Simulation summary

ordered PbGe0.5Si0.5O4 (P3, no. 143)
functional: PBEsol
unit cell volume: 248.0 Å³
number of atoms in the cell: 12
volume per atom: 20.67 Å³

As1 Hg1 S3 Tl1 (Cmce, no. 64)
functional: r2SCAN+rVV10
unit cell volume: 1203 Å³
number of atoms in the cell: 48

GaAlSeS (P3m1)
functional: rVV10
unit cell volume: 95.68 Å³
number of formula units Z: 1

Mg2 S5 Se1 Zn4 (P1, no. 1)
functional: PBEsol
unit cell volume (Z = 1): 249.9 Å³
volume per atom: 20.83 Å³

Se8 Ta1 Ti3 (P-3m1, no. 164)
functional: r2SCAN+rVV10
unit cell volume: 265.7 Å³
number of formula units Z: 1

As1 Co1 Zr1 (Pnma, no. 62)
functional: r²SCAN
unit cell volume: 180.4 Å³
number of atoms in the cell: 12

As1 Cl3 F6 (P2/c, no. 13)
functional: r2SCAN+D4
unit cell volume: 337.6 Å³
number of formula units Z: 2

Hf3 O8 Zr1 (I-42m, no. 121)
functional: PBE
unit cell volume: 274.4 Å³
number of formula units Z: 2

Rb2Ni5Se5 (Pmmm)
functional: r²SCAN
unit cell volume: 252.8 Å³
number of formula units Z: 1

Se1 V1 (P6_3/mmc, no. 194)
functional: r2SCAN+rVV10
unit cell volume (4 atoms): 72.56 Å³

Cs3Li2PuCl9 (P-3m1)
functional: r2SCAN+rVV10
unit cell volume: 426.3 Å³
number of formula units Z: 1
volume per atom: 28.42 Å³

Cs1 O3 Pa1 (Pm-3m, no. 221)
functional: PBEsol
unit cell volume (5 atoms): 85.30 Å³

Be3 Mn4 O12 Se1 Si3 (P-43n, no. 218)
functional: r²SCAN
remark: not the ground state
unit cell volume (Z = 2): 578.2 Å³

Ca5 O6 Zn1 (P2/m, no. 10)
functional: r²SCAN
unit cell volume (12 atoms): 158.1 Å³

Co9 Cu5 (P3m1, no. 156)
functional: PET-OMat-S (machine-learned potential)
unit cell volume (Z = 1): 156.5 Å³
volume per atom: 11.18 Å³

CeCu2Si2 (I4/mmm)
functional: vdW-DF3-opt2
unit cell volume: 161.8 Å³
number of atoms in the cell: 10
volume per atom: 16.18 Å³

Ga2 Mg1 Te4 (Pc, no. 7)
functional: r2SCAN+rVV10
unit cell volume (Z = 2): 446.6 Å³

Y2RuZn3 (R-3m)
functional: r²SCAN
unit cell volume (hexagonal axes, Z = 3): 326.3 Å³
volume per atom: 18.13 Å³

Hf1 Sn1 Zr1 (P4/nmm, no. 129)
functional: BEEF-vdW
unit cell volume: 137.9 Å³
number of formula units Z: 2
volume per atom: 22.99 Å³

Hf1 Ir2 Pt1 (Cmmm, no. 65)
functional: PBEsol
unit cell volume: 122.2 Å³
number of atoms in the cell: 8

O8 Pb1 Se2 Tl2 (R-3m, no. 166)
functional: LDA
unit cell volume (hexagonal axes): 595.2 Å³
number of atoms in the cell: 39

GeO2 (P63/mmc)
functional: AM05
unit cell volume: 249.6 Å³
number of formula units Z: 4
volume per atom: 20.80 Å³

AuSBr (P21/c)
functional: r2SCAN+D4
unit cell volume (12 atoms): 316.0 Å³

Pb5Hg3S4Se4 (R3m)
functional: PET-OMat-S (machine-learned potential)
unit cell volume (hexagonal axes): 1643 Å³
number of formula units Z: 3
volume per atom: 34.24 Å³

B4 C1 O4 (I-4, no. 82)
functional: PBEsol
unit cell volume (18 atoms): 119.7 Å³

Hf2 Hg2 N3 Zr2 (P-3m1, no. 164)
functional: r²SCAN
unit cell volume: 136.3 Å³
number of formula units Z: 1
volume per atom: 15.14 Å³

Ge2 Si3 Sn1 (I-4m2, no. 119)
functional: GFN1-xTB (tight binding)
unit cell volume (12 atoms): 288.9 Å³
volume per atom: 24.07 Å³

trirutile-type NiTa2O6
functional: r²SCAN
unit cell volume: 203.0 Å³
number of atoms in the cell: 18

Ag1 Sc1 Se1 Te1 (R-3m, no. 166)
functional: r²SCAN
unit cell volume (hexagonal axes, Z = 6): 596.4 Å³
volume per atom: 24.85 Å³

Cl11 Hg5 Tl1 (C2/m, no. 12)
functional: r2SCAN+rVV10
unit cell volume (34 atoms): 907.1 Å³

ordered BaTe0.75Se0.25 (Pm-3m, no. 221)
functional: r2SCAN+D3(BJ)
unit cell volume: 332.8 Å³
number of atoms in the cell: 8

Au1 In4 Ni1 (P4/mmm, no. 123)
functional: r²SCAN
unit cell volume (6 atoms): 129.3 Å³
volume per atom: 21.55 Å³